At the r2SCAN meta-GGA level, B3 N1 Na1 [P-3m1, No. 164] shows a ρ of 2.50 g/cm^3, an energy above the convex hull of competing phases of 268 meV per atom and an E_coh of 5.22 eV atom⁻¹. According to r2SCAN+rVV10, Ag1 Bi1 P2 Se6 [R-3, No. 148] has a ρ of 5.52 g/cm^3, an energy above the convex hull of competing phases of -17 meV per atom and an E_coh of 3.14 eV atom⁻¹. At the r2SCAN+rVV10 level, a-Ca–Si–O–N (22 at.% Ca, 22 at.% Si, 35.8 at.% O and 20.1 at.% N) (remark: a learned potential made the glass) shows a mass density of 2.941 g/cm^3, an E of 95.885 GPa, a mean cation coordination number of 5.004, an average bond length of 2.131 angstrom and a formation energy E_f of -2.511 eV atom⁻¹. According to r2SCAN meta-GGA, La4 Ni1 Rh3 [Pmm2, No. 25] has a ρ of 8.17 g/cm^3, an energy above the convex hull of competing phases of 20 meV per atom, an E_coh of 5.25 eV atom⁻¹ and a D(EF) of 0.42 per eV per atom. According to r2SCAN meta-GGA, Al1 In5 Nb1 [Cmcm, No. 63] has a ρ of 7.20 g/cm^3, an E_coh of 3.19 eV atom⁻¹ and a D(EF) of 0.40 per eV per atom. At the r2SCAN+rVV10 level, H1 Hf1 O1 [P4/nmm, No. 129] shows a ρ of 10.78 g/cm^3, an energy above the convex hull of competing phases of 172 meV per atom, an E_coh of 6.00 eV atom⁻¹ and a D(EF) of 0.22 per eV per atom. At the r2SCAN meta-GGA level, As1 Mn1 Ni1 [P-62m, No. 189] shows a ρ of 7.63 g/cm^3, an energy above the convex hull of competing phases of 18 meV per atom, an E_coh of 3.98 eV atom⁻¹ and a D(EF) of 0.37 per eV per atom. At the r2SCAN+rVV10 level, amorphous Al50La50 oxynitride with 49% N (remark: a learned potential made the glass) shows a mass density of 5.088 g/cm^3, an E of 96.127 GPa, a mean cation coordination number of 5.045, an average bond length of 2.250 angstrom and a formation energy E_f of -2.426 eV atom⁻¹. At the r2SCAN meta-GGA level, HfTi2N [Cmmm] shows a ρ of 8.07 g/cm^3, an energy above the convex hull of competing phases of -24 meV per atom, an E_coh of 6.25 eV atom⁻¹ and a D(EF) of 0.39 per eV per atom. At the r2SCAN+rVV10 level, Cu2 Ru1 S3 [Pca21, No. 29] shows a ρ of 6.28 g/cm^3, an energy above the convex hull of competing phases of 134 meV per atom and an E_coh of 4.38 eV atom⁻¹. According to r2SCANh, ordered HgSe0.75S0.25 [P-43m, No. 215] has a ρ of 7.84 g/cm^3 and an energy above the convex hull of competing phases of 11 meV per atom. At the r2SCAN meta-GGA level, B2 Co9 Ge4 [I-42m, No. 121] shows a ρ of 8.73 g/cm^3, an energy above the convex hull of competing phases of 25 meV per atom, an E_coh of 4.80 eV atom⁻¹ and a D(EF) of 0.40 per eV per atom.